Computed values

NiNb2N4 (P1, No. 1) by r2SCAN -> total spin moment per formula unit 0.00 μB
VWO5 (Amm2, No. 38) by PBEsol (remark: another spin order may be lower) -> total magnetic moment 0.73 μB per formula unit
Sr2Ag2SeSF2 (R3m) by r2SCAN+rVV10 -> magnetic moment per formula unit 0.00 μB
TiNbVIn (P4/mmm, No. 123) by r2SCAN -> magnetic moment 0.00 μB/formula unit
LiGaSiS4 (I-4, No. 82) by r2SCAN -> total magnetic moment per formula unit 0.00 μB
NbCrSe5 (P2_1/m, No. 11) by rMGGAC -> total magnetic moment 2.88 μB/formula unit
NaCoP (P4/nmm) by r2SCAN -> magnetic moment 0.57 μB/formula unit
Cs2CrF5 (P4/mmm, No. 123) by r2SCAN -> magnetic moment per formula unit 0.00 μB
VZn (Cmme, No. 67) by r2SCAN -> net magnetic moment 0.00 μB/formula unit
Li2ZnB2O5 (Pna21) by HSE06 -> magnetic moment per formula unit 0.00 μB
Zn2TaN3 (P31m, No. 157) by HSE06 -> net moment 0.00 μB per formula unit
Cs2VF5 (P4/mmm, No. 123) by r2SCAN+U -> net magnetic moment 0.00 μB per formula unit
CaOs2 (P63/mmc) by r2SCAN -> magnetic moment per formula unit 0.00 μB
AgMg2GaSe4 (I-42m, No. 121) by HSEsol -> total spin moment 0.00 μB per formula unit
ScNbO4 (C2/m, No. 12) by HSE06 -> total spin moment 0.00 μB per formula unit
Sc4TiNbIn6 (I4/mmm, No. 139) by PBEsol (remark: doubtful: two programs disagree under PBEsol; another spin order may be lower) -> magnetic moment 1.78 μB/formula unit
Fe4Co3 (I4/mmm, No. 139) by HSE06 -> magnetic moment 17.73 μB/formula unit
LuTaOs2 (Fm-3m, No. 225) by r2SCAN -> total spin moment per formula unit 0.00 μB
Li3As4O12 (C2/m, No. 12) by r2SCAN (remark: the magnetic order is undecided) -> total spin moment 1.00 μB/formula unit
Fe3Pd2Pt4Ni3 (P2/m, No. 10) by PBEsol (remark: another spin order may be lower) -> net magnetic moment 13.91 μB per formula unit
PdSbAs (P2_13, No. 198) by r2SCAN+rVV10 -> net moment 0.00 μB/formula unit
ikunolite (Bi4S3) by optB86b-vdW -> total spin moment 0.00 μB/formula unit
Fe3CoPd3Ni5 (Pmm2, No. 25) by PBE (remark: another spin order may be lower) -> total spin moment 15.13 μB per formula unit
bixbyite-type Tm2S3 by r2SCAN (remark: 4f moments left out) -> net moment per formula unit 0.00 μB
MgSeO4 (Cmcm, No. 63) by PBE -> total spin moment 0.00 μB/formula unit
ZnBeSi2N4 (I-4, No. 82) by r2SCAN -> magnetic moment 0.00 μB/formula unit
AgSn2As2 (R-3m, No. 166) by r2SCAN -> magnetic moment 0.00 μB/formula unit
Fe3Rh4Al (Pmmm, No. 47) by r2SCAN -> total spin moment 13.18 μB/formula unit
Ga2Si5O13 (C2/c) by r2SCAN+rVV10 -> net magnetic moment 0.00 μB per formula unit
Sc2Pt3Zn (P4/mmm) by r2SCAN -> net moment 0.00 μB per formula unit
SrBPO5 (P3121) by r2SCAN -> magnetic moment 0.00 μB per formula unit
TbAg2Si2 (I4/mmm, No. 139) by HSE06 (remark: other calculations of this phase find no net moment) -> total magnetic moment 6.07 μB/formula unit